Calculated properties

Formula	Symmetry	Case	Method	Remark	E_vac − EF [eV]	expt.
YNi4Si	Cmmm	(041) surface, no spin	r²SCAN	-	3.92	-
Cr5B3	I4/mcm	(102) surface plane, non-spin-polarized	r²SCAN	-	4.66	Cr5B3 (I4/mcm): work function 2.74 eV (298 K)
CuMg6ZnO8	P4/mmm	(100) surface, ending in Mg4O4 over CuMg2ZnO4	r²SCAN	-	3.57	-
ReFeP	Pnma	(210) surface plane, top layer P, then Re	r²SCAN	-	4.74	-
ZrMoO4	Cmmm	(100) surface plane, 13.4 Å thick	PBEsol	-	4.81	-
Ti3W13	R-3m	(11-26) surface plane	r²SCAN	-	4.28	-
MgZnIn	P-6m2	(11-20) surface, 9.3 Å film	PBEsol	-	4.14	-
LaZn2As2	P-3m1	(11-20) surface, 8.5 Å film	PBEsol	-	3.42	-
Zr6ON2	Pnnm	(102) surface	r²SCAN	-	2.89	-
Nb13In3	Fm-3	(312) surface	r²SCAN	-	3.79	-
Sc3Ir4Al	Pmmm	(011) surface plane, top layer half a layer of ScIr, then IrAl	r²SCAN	-	3.47	-
YNiSb	F-43m	(111) surface, ending in Y over Ni	r²SCAN	-	3.07	-
MgPd4Cu3	P4/mmm	(101) surface plane, top layer half a layer of Pd, then MgCu, 2 Pd and 2 Cu	r²SCAN	-	4.20	-
PdCu3	I4/mmm	(100) surface, 3.7 Å film	HSE06	doubtful: the k-mesh, or the interpolation on it, may be too coarse	4.73	-
SrNiGe2	Cmcm	(001) surface plane, 6.3 Å thick	LDA	-	3.53	-
Mg3PtAu2	P4/mmm	(101) surface, 9.1 Å film	r2SCAN+SOC	-	3.85	-
Ti3Ta2C4	C2/m	(101) surface plane	r²SCAN	-	3.70	-
Lu2CoAl3	P63/mmc	(11-22) surface plane	r²SCAN	-	3.81	-
ordered ScTe0.5Se0.5	P63/mmc	(11-20) surface plane, 9.7 Å thick	LDA	-	3.54	-
Ba4InIrO8	Cmmm	(041) surface plane, top layer BaO, then In and 2 O	r²SCAN	-	3.46	-
Sr2Pd	Pnma	(001) surface plane, top layer Sr, then Pd, Sr and Sr	r²SCAN	-	2.54	-
Ir2PtNiAl4	P4mm	(110) surface plane, 10.4 Å thick	r²SCAN	-	5.00	-
Nb4FeP	P4/nbm	(111) surface plane	r²SCAN	-	4.00	-
MgNi2Si2	I4/mmm	(100) surface plane, 7.6 Å thick	HSE06	-	4.65	-
Ag3Sn2Ge3P6	I-43m	(110) surface plane, top layer Ag2Sn2P2, then 2 Ag	r²SCAN	-	4.82	-
AgCuCdSnSe4	I-4	(110) surface plane, top layer CuSnSe2, then Se	r2SCAN+rVV10	-	4.97	-
HfZr4O	C2/c	(20-1) surface plane	r2SCAN+rVV10	-	4.28	-
Y5PdAl4	P4/mmm	(100) surface plane, top layer PdAl4, then 5 Y	r²SCAN	-	4.09	-
Nb2WB2	P4/mbm	(201) surface plane	r²SCAN	-	4.48	-
Co2Ge	Pnma	(100) surface plane	r²SCAN	-	4.55	-
YWB4	Cmmm	(221) surface plane	r2SCAN+rVV10	-	4.20	-
Zr4WZn3	P4/mmm	(110) surface plane, 9.5 Å thick	PBEsol	-	4.25	-